First-principles data

Calculations on the point defect Fe_Al in Al-N glass (50 at.% N, balance Al) with HSE06 hybrid DFT (remark: this method missed its lab check in oxides; a learned potential made the glass) yield a std. dev. over sites, vertical level vs. VBM, +1 → 0 of 0.38 eV, a std. dev. over sites, vertical level vs. VBM, 0 → -1 of 0.71 eV, a std. dev. over sites, vertical level vs. VBM, -1 → 0 of 0.57 eV and a std. dev. over sites, vertical level vs. VBM, -2 → -1 of 0.43 eV.
With HSE06 hybrid DFT, we obtain for the point defect Ru_i in O-Hf glass (33.3 at.% Hf, balance O) (remark: this method missed its lab check; a learned potential made the glass) a std. dev. over sites, vertical level vs. VBM, +4 → +3 of 0.36 eV, a std. dev. over sites, vertical level vs. VBM, +3 → +4 of 0.25 eV, a std. dev. over sites, vertical level vs. VBM, +3 → +2 of 0.22 eV, a std. dev. over sites, vertical level vs. VBM, +2 → +3 of 0.32 eV, a std. dev. over sites, vertical level vs. VBM, +2 → +1 of 0.71 eV and a std. dev. over sites, vertical level vs. VBM, +1 → +2 of 0.19 eV.